HfV2In (space group P4/mmm), on the lattice of HfZr2In / r2SCAN (remark: doubtful) / Fermi velocity averaged over the Fermi surface: 2.316 10⁵ m/s
BaPt2GaSi (space group P4/nmm) / r2SCAN / K0: 101 GPa
potassium hexaiodoplatinate(IV) (space group P4/mnc) / r2SCAN+rVV10 / nearest-neighbour Pt–I distance: 2.69 Å / nearest-neighbour K–I distance: 3.62 Å
tantalum dioxide (space group I41/a), mobile holes (h⁺) / HSE06 + spin-orbit coupling / highest power factor normalised by the relaxation time at 300 K: 11 ×10¹⁰ W/(m K² s) / highest power factor normalised by the relaxation time at 600 K: 20 ×10¹⁰ W/(m K² s) / highest power factor normalised by the relaxation time at 900 K: 26 ×10¹⁰ W/(m K² s)
CaB5O7F3 (space group Cmc21), for T = 300 K / r2SCAN / constant-volume heat capacity: 2.21 MJ/(m³ K)
Y4Zn3Ga (space group R-3m) / PET-OMat-S (machine-learned potential) / K0: 58 GPa
Ta2CrMn2Co (space group C2/m) / SevenNet-0 (machine-learned potential) / transverse wave speed cT in a polycrystalline solid: 1.799 km s⁻¹ / Debye temperature ΘD from the average sound velocity: 256.4 K
smithsonite (zinc carbonate) (space group R-3c), copper interstitial (Cu_i), in the growth environment that most promotes this defect / r2SCAN with HSE06 band edges / defect formation enthalpy with the Fermi energy at midgap: 3.07 eV